Simulation summary

1. Ni3Si/Si(100) interface, with S segregation: r²SCAN with HSE06 band edges (remark: this method failed its lab check) electron Schottky barrier 0.30 eV, hole Schottky barrier 0.81 eV
2. MoSSe monolayer (Se side down) in contact with HfN(100): r²SCAN+rVV10 with HSE06 band edges (remark: this method failed a lab check: a barrier's change between two contacts, against spectra) electron Schottky barrier 0.385 eV, hole Schottky barrier 1.56 eV
3. YPt3(111) (Pm-3m) deposited on Ga2O3(0001) (R-3c): r²SCAN+rVV10 with HSE06 band edges (remark: this method failed a lab check: a barrier's change between two metals on one substrate) electron Schottky barrier 0.88 eV, hole Schottky barrier 3.75 eV
4. NbB2/BeTe(110) interface: r²SCAN with HSE06 band edges (remark: this method failed a lab check: a barrier's change between two contacts on one III–V crystal; this method failed a lab check: a barrier's change between two nitrides or other such compounds on Si or Ge) electron Schottky barrier 1.57 eV, hole Schottky barrier 0.839 eV
5. WP2/β-Ga2O3(001) interface: r²SCAN with HSE06 band edges (remark: this method failed its lab check) electron Schottky barrier 0.61 eV, hole Schottky barrier 3.58 eV
6. As-doped Sc3Si5(11-20)/Si(001) interface (As on Si site), sheet concentration of 1.12×10¹⁴ atoms/cm²: r²SCAN (remark: an idealized interface; this method failed its lab check) electron barrier height 0.10 eV, ΦBp 0.67 eV
7. LaRu2/GaSb(110) interface: r²SCAN with HSE06 band edges (remark: this method failed its lab check) electron Schottky barrier 0.37 eV, hole Schottky barrier 0.17 eV
8. interface between a-MgO0.61N0.26 and Si3Ge: r²SCAN with hybrid band edges (remark: a learned potential made the glass; this method failed its lab check) CBO (MgO0.61N0.26 relative to Si3Ge) 0.567 eV, VBO (Si3Ge relative to MgO0.61N0.26) 1.772 eV
9. Ir(001)/wurtzite-structured GaN(11−20) interface: r²SCAN+rVV10 with HSE06 band edges electron Schottky barrier 1.41 eV [experimental value: Ir on GaN: Schottky barrier for electrons 1.13 eV]
10. TiC(100) (Fm-3m) deposited on Lu2Ti2O7(100) (Fd-3m): r²SCAN+rVV10 with HSE06 band edges (remark: this method failed a lab check: a barrier's change between two metals on one substrate) electron Schottky barrier 0.60 eV, hole Schottky barrier 3.67 eV
11. Y2C3(110) (I-43d) deposited on BaPdS2(110) (Cmcm): r²SCAN+rVV10 with HSE06 band edges (remark: this method failed a lab check: a barrier's change between two metals on one substrate) electron Schottky barrier 0.0766 eV, hole Schottky barrier 1.13 eV
12. P63/mmc Ti2GaC(0001) on F-43m BN(100), fit 2: r²SCAN+rVV10 with HSE06 band edges (remark: this method failed a lab check: a barrier's change between two metals on one substrate) electron Schottky barrier 2.42 eV, hole Schottky barrier 3.37 eV
13. TaN(11-20) (P-6m2) deposited on B(10-11) (R-3m): r²SCAN+rVV10 with HSE06 band edges (remark: this method failed a lab check: a barrier's change between two metals on one substrate) electron Schottky barrier 1.32 eV, hole Schottky barrier 0.74 eV
14. Ru2Si/Si(111) interface, with Ge segregation: r²SCAN with HSE06 band edges (remark: this method failed its lab check) electron Schottky barrier 0.64 eV, hole Schottky barrier 0.48 eV
15. Pm-3m TbMg(110) on Ama2 Sr2SnS4(100): r²SCAN+rVV10 with HSE06 band edges (remark: this method failed a lab check: a barrier's change between two metals on one substrate; 4f levels left out) electron Schottky barrier 0.50 eV, hole Schottky barrier 3.08 eV
16. PtSe2(0001) (P-3m1) deposited on Y2SiO5(20-1) (C2/c): r²SCAN+rVV10 with HSE06 band edges (remark: this method failed a lab check: a barrier's change between two metals on one substrate) electron Schottky barrier 4.08 eV, hole Schottky barrier 2.48 eV
17. Ni2In3(0001) (P-3m1) deposited on Si(111) (Fd-3m): r²SCAN+rVV10 with HSE06 band edges (remark: this method failed a lab check: a barrier's change between two metals on one substrate) electron Schottky barrier 0.863 eV, hole Schottky barrier 0.252 eV
18. SiTe2(0001) (P-3m1) deposited on MoS2(0001) (R3m): r²SCAN+rVV10 with HSE06 band edges (remark: this method failed a lab check: a barrier's change between two metals on one substrate) electron Schottky barrier 0.609 eV, hole Schottky barrier 0.802 eV
19. Ta2Se3(10-1) (P21/m) deposited on AgTaF6(001) (P42/mcm): r²SCAN+rVV10 with HSE06 band edges (remark: this method failed a lab check: a barrier's change between two metals on one substrate) electron Schottky barrier 1.65 eV, hole Schottky barrier 3.55 eV
20. W(110) (Im-3m) deposited on Ag2GeO3(011) (P212121): r²SCAN+rVV10 with HSE06 band edges (remark: this method failed a lab check: a barrier's change between two metals on one substrate) electron Schottky barrier -0.05 eV, hole Schottky barrier 1.29 eV
21. PdSi on CdSe(0001): r²SCAN with HSE06 band edges (remark: this method failed a lab check: a barrier's change between two contacts on one III–V crystal; this method failed a lab check: a barrier's change between two nitrides or other such compounds on Si or Ge) electron Schottky barrier -0.120 eV, hole Schottky barrier 1.53 eV
22. MnGa(110) (P4/mmm) deposited on BiOF(001) (P4/nmm): r²SCAN+rVV10 with HSE06 band edges (remark: this method failed a lab check: a barrier's change between two metals on one substrate) electron Schottky barrier 0.269 eV, hole Schottky barrier 3.93 eV
23. amorphous Al2Hf2O7 on 4H-SiC: r²SCAN with hybrid band edges (remark: a learned potential made the glass; this method failed a lab check: barrier for electrons) CBO (Al2Hf2O7 relative to 4H-SiC) 1.235 eV
24. interface between a-Tm2O3 and WS2 monolayer: r²SCAN with hybrid band edges (remark: a learned potential made the glass; this method failed its lab check; 4f levels left out) CBO (Tm2O3 relative to WS2) 2.866 eV
25. Sn(100) on MgTiO3(10−14) (ilmenite structure): r²SCAN+rVV10 with HSE06 band edges electron Schottky barrier 1.12 eV
26. YZn on α-Ga2O3(0001): r²SCAN with HSE06 band edges (remark: this method failed its lab check) electron Schottky barrier -0.04 eV, hole Schottky barrier 4.67 eV
27. ZrW2(110) (Fd-3m) deposited on BiFeO3(11-20) (R3c): r²SCAN+rVV10 with HSE06 band edges (remark: this method failed a lab check: a barrier's change between two metals on one substrate) electron Schottky barrier 1.08 eV, hole Schottky barrier 2.30 eV
28. ZrSiSe(001) (P4/nmm) deposited on SrCO3(101) (Pnma): r²SCAN+rVV10 with HSE06 band edges (remark: this method failed a lab check: a barrier's change between two metals on one substrate) electron Schottky barrier 4.27 eV, hole Schottky barrier 2.13 eV
29. VCoSi/H-terminated diamond(100) interface: r²SCAN with HSE06 band edges (remark: this method failed its lab check) electron Schottky barrier 4.92 eV, hole Schottky barrier 0.37 eV
30. Li(100) (Im-3m) deposited on CaO(100) (Fm-3m): r²SCAN+rVV10 with HSE06 band edges (remark: this method failed a lab check: a barrier's change between two metals on one substrate) electron Schottky barrier 0.885 eV, hole Schottky barrier 4.43 eV
31. Cd(10-10) (P63/mmc) deposited on Ca3WO6(001) (P21/c): r²SCAN+rVV10 with HSE06 band edges (remark: this method failed a lab check: a barrier's change between two metals on one substrate) electron Schottky barrier 0.51 eV, hole Schottky barrier 4.11 eV
32. GaS monolayer in contact with Ti2CCl2: r²SCAN+rVV10 with HSE06 band edges (remark: this method failed a lab check: a barrier's change between two contacts, against spectra) electron Schottky barrier 1.04 eV, hole Schottky barrier 2.23 eV